DFT results

KMgH2(BH4) in Cmcm
functional: r²SCAN
formation energy per atom: -0.32 eV/atom

Br6 Ni1 Sr2 in P21/c, no. 14
functional: r²SCAN+U+rVV10 shifted to the HSE06 gap
n∞: 1.91
electronic dielectric constant: 3.64
index of refraction at 589 nm: 1.95
long-wavelength birefringence: 0.010
refractive-index anisotropy at 589 nm: 0.012
Vd: 27

Ir4 La1 O24 Sr7 Ta4 in R3, no. 146
functional: r²SCAN
formation energy per atom: -2.67 eV/atom

La3 Sc1 Te6 Y2(001) slab in C2/m, no. 12, outermost layer La, subsurface Te
functional: r²SCAN+rVV10
work function: 2.96 eV

Cs2 In1 Sb1 in Amm2, no. 38
functional: revTPSS
formation energy per atom: -0.32 eV/atom

Mg0.5Ni1.5V2O7 in P21/c, no. 14, configurationally random alloy
functional: r²SCAN+U
mass density: 4.15 g/cm³
V/V_Vegard − 1: -0.1 %

glassy germanium-arsenic-selenium (16 at.% Ge, 17 at.% As and 67 at.% Se)
functional: r²SCAN+rVV10
remark: a learned potential made the glass; its conductivities tend to be high
k_min(300 K) in the Cahill-Pohl model: 0.25 W/(m K)
κ_min (Cahill-Pohl, high-T limit): 0.25 W/(m K)
P-wave velocity VP: 2.12 km/s
shear wave speed: 1.12 km/s

C2 Ga1 Se1 Ti4 in P-6m2, no. 187
functional: AM05
density of states N(E) averaged over approximately EF ± 0.2 eV: 0.264 states/eV per atom